Computed values

## trigonal In₂AlN₃ (indium aluminum nitride) [P3̄m1]
PBEsol results
cell volume: 66.91 Å³
number of atoms in the cell: 6

## orthorhombic HfWO₅ (hafnium tungsten oxide) [Pmm2]
MACE-MPA-0 (machine-learned potential) results
cell volume (14 atoms): 205.8 Å³

## tetragonal Ta₆NbPdSe (tantalum niobium palladium selenide) [P4/nmm]
r2SCAN+rVV10 results
cell volume (Z = 2): 321.7 Å³

## tetragonal TaGe (tantalum germanide) [I4₁md]
LDA results
cell volume: 137.1 Å³
number of formula units Z: 4

## rhombohedral B2 O6 Tl1 Y1 [R3̄]
HSE06 results
cell volume (hexagonal axes, Z = 3): 349.5 Å³
volume per atom: 11.65 Å³

## Sr3N2 [C2/m]
HSE06 results
cell volume (30 atoms): 636.1 Å³
volume per atom: 21.20 Å³

## BiAsTa2O8 [P-1]
PBEsol results
cell volume (24 atoms): 317.1 Å³
volume per atom: 13.21 Å³

## Ti2AlC [R-3m]
rev-vdW-DF2 results
cell volume (hexagonal axes, Z = 3): 167.6 Å³

## orthorhombic MnSn₂TaO₈ (manganese tin tantalum oxide) [Immm]
r2SCAN results
cell volume (Z = 4): 561.0 Å³

## tetragonal Al-In compound Al₃In [I4/mmm]
LDA results
cell volume: 145.4 Å³
number of atoms in the cell: 8
volume per atom: 18.17 Å³

## tetragonal Bi1 La1 O2 Te1 [I4mm]
SCAN+rVV10 results
cell volume: 210.3 Å³
number of formula units Z: 2
volume per atom: 21.03 Å³

## orthorhombic Mo-Co-Rh compound Mo₂Co₅Rh [Amm2]
r2SCAN results
cell volume: 192.6 Å³
number of formula units Z: 2

## Rb2CaCl4 [I4/mmm]
r2SCAN+rVV10 results
cell volume: 457.0 Å³
number of formula units Z: 2
volume per atom: 32.64 Å³

## monoclinic CoMoCl₆ (cobalt molybdenum chloride) [C2]
r2SCAN+U results
cell volume (16 atoms): 408.5 Å³

## YPd2Ge2 [P4/nmm]
SOGGA11 results
cell volume: 189.8 Å³
number of atoms in the cell: 10

## monoclinic Al1 Cu1 Se1 Te1 [Cc]
r2SCAN+rVV10 results
cell volume: 385.1 Å³
number of formula units Z: 4

## V2WMo [Fm-3m]
r2SCAN results
cell volume: 229.6 Å³
number of formula units Z: 4

## orthorhombic SrPb₄Se₅ (strontium lead selenide) [Immm]
PBEsol results
cell volume: 574.9 Å³
number of atoms in the cell: 20
volume per atom: 28.75 Å³

## trigonal Ru-Al compound Ru₂Al₃ [P3̄m1]
r2SCAN+D3(BJ) results
cell volume (Z = 1): 75.58 Å³

## tetragonal Fe2 Ge1 Si1 Y1 [I4mm]
rMS-RPBEl results
remark: doubtful
cell volume: 154.4 Å³
number of formula units Z: 2

## WNbSi4 [P4/nmm]
HSE06 results
cell volume: 166.8 Å³
number of formula units Z: 2

## rhombohedral Ge3 N8 Si3 [R3]
LDA results
cell volume (hexagonal axes, 42 atoms): 430.9 Å³

## C11H13N3O3 [P21]
r2SCAN+rVV10 results
cell volume (60 atoms): 540.6 Å³

## tetragonal As1 Mn2 Na1 Te1 [P4mm]
HSE06 results
cell volume: 140.0 Å³
number of atoms in the cell: 5
volume per atom: 28.00 Å³

## tetragonal W-Ru compound W₈Ru [I4/mmm]
PBEsol results
cell volume: 278.8 Å³
number of atoms in the cell: 18

## Ca2Si3 [Immm]
r2SCAN+D3(BJ)-ATM results
cell volume (10 atoms): 205.5 Å³

## tetragonal LuNbO₄ (lutetium niobium oxide) [P4̄m2]
PBEsol results
cell volume (6 atoms): 66.18 Å³

## tetragonal Ba₂TiPbO₆ (barium titanium lead oxide) [P4/mmm]
PBE results
cell volume (Z = 1): 147.9 Å³

## tetragonal Nb1 O4 Si1 [I4₁/amd]
r2SCAN results
cell volume: 256.3 Å³
number of atoms in the cell: 24
volume per atom: 10.68 Å³

## K3TeO4F [P-43m]
r2SCAN results
cell volume (9 atoms): 181.4 Å³

## tetragonal Mn-Cu-Zn-Al compound MnCuZnAl [P4mm]
PBE results
cell volume: 158.9 Å³
number of atoms in the cell: 12
volume per atom: 13.25 Å³

## orthorhombic B1 Bi1 O3 [Pna2₁]
r2SCAN results
cell volume (Z = 4): 254.0 Å³
volume per atom: 12.70 Å³